compound	symmetry	method	r2SCAN Boltzmann-transport lattice thermal conductivity anisotropy (highest/lowest direction) at 300 K	r2SCAN phonon thermal conductivity κph in the direction of poorest heat conduction at 300 K [W/(m·K)]	average phonon broadening relative to mode frequency at 300 K from the BTE with the r2SCAN functional [%]	directionally averaged lattice thermal conductivity κL at 300 K from the r2SCAN phonon BTE [W/(m·K)]
magnesium zinc oxide Mg₅ZnO₆	C2/m	Boltzmann equation in r2SCAN	1.11	17.4	1.24	18.16